With r²SCAN, we obtain for K3I2Br [P-3m1] an E_f of -1.80 eV atom⁻¹.
Calculations on MgGeAs2 [Pna2_1] with vdW-DF-cx yield an E_f of -0.23 eV atom⁻¹.